crystal; symmetry; system; experiment; theory; remark; result
C5H4N2O2; P2_1/m; at 3 GPa; -; rVV10; -; theoretical minimum direct band gap 2.579 eV
CsScTe2; Ama2; -; -; HSE; -; theoretical minimum direct band gap 2.403 eV
CaPb2Te3; Immm; ε_[010] = +0.5%, uniaxial; -; HSE; -; theoretical minimum direct band gap 1.907 eV
K2Li3I5; C2/m; +1.8% shear strain between [001] and [010]; -; DFT-LDA; -; theoretical minimum direct band gap 3.991 eV
Tl2HSeBr; P21/m; +2.4% biaxial strain in the (001) plane, other dimensions held; -; M05-2X; -; theoretical minimum direct band gap 4.527 eV
As3Ga7P2Sb2; Cm; -; -; GGA-PBEsol; doubtful: the gap is so narrow that the bands may be crossed or inverted; theoretical minimum direct band gap 0.113 eV
Co5P5Ta4; I-4; at 4 GPa; -; TASK; -; theoretical minimum direct band gap 1.477 eV
GeMgO6Zn4; P3; fixed MgCdZn4O6 cell; -; HSE; doubtful: a control may not isolate what it is meant to, or may not be quite as described; theoretical minimum direct band gap 2.740 eV
AlGa4InN6; Cmmm; ε_[001] = -1.6%, uniaxial; -; HSE; -; "theoretical minimum direct band gap 2.578 eV; strain energy per atom 2.150 meV per atom; uniaxial tensile stress (negative in compression) -4.344 GPa"
antifluorite Rb2O; Fm-3m; at 2 GPa; -; optB88-vdW; -; theoretical minimum direct band gap 2.509 eV
ClKSSr; R3m; -; -; r²SCAN; -; theoretical minimum direct band gap 3.775 eV
Hg4SeSnTe4; Imm2; -; -; HISS+SOC; -; "theoretical minimum direct band gap 1.210 eV; directional harmonic mean hole mass ⟨1/m_h*⟩⁻¹ 1.327 m0"
ordered Hg0.8Cd0.2S; R3m; -; -; HSE; -; theoretical minimum direct band gap 0.619 eV
zinc-blende CdS; F-43m; +1% uniaxial strain along [001]; unstrained CdS (sphalerite, F-43m): band gap 2.42 eV (298 K); MGGAC; -; theoretical minimum direct band gap 2.095 eV
AuLa2LiO2Se2; P-4m2; +0.8% equibiaxial strain in (001); -; HSE; -; theoretical minimum direct band gap 2.142 eV
NiPtS4; P2/m; free-standing 2D crystal, 1-layer slab; -; N12-SX; -; theoretical minimum direct band gap 1.557 eV